[PBEsol] Fe2CoPd (space group Pmmm) (remark: another spin order may be lower): M_tot per f.u. = 7.35 μB
[r²SCANh] Be8Cd15HgO24 (space group P1): M_tot per f.u. = 0.00 μB
[r²SCAN+U] Fr3CrF6 (space group Fm-3m): M_tot per f.u. = 3.0 μB
[HSE12] EuBa2Sb2 (space group P-3m1) (remark: another spin order may be lower): M_tot per f.u. = 7.0 μB
[r2SCAN] SnZn2GeN4 (space group I-4): M_tot per f.u. = 0.00 μB
[r2SCAN] MgLa2Sr (space group P4mm): M_tot per f.u. = 0.57 μB
[r²SCAN+rVV10] YF3 (space group P-3c1): M_tot per f.u. = 0.00 μB
[PBE] YUO4 (space group Fddd): M_tot per f.u. = 1.00 μB
[PBE] NiHfSb (space group Pnma): M_tot per f.u. = 0.00 μB
[r2SCAN] RuFeV14 (space group P4/mmm): M_tot per f.u. = 0.50 μB
[r²SCAN+SOC] Au2RuAg (space group I-4m2) (remark: another spin order may be lower): M_tot per f.u. = 2.22 μB
[r2SCAN] ZnCd2Hg4Tm2 (space group C2/m) (remark: 4f moments left out): M_tot per f.u. = 0.00 μB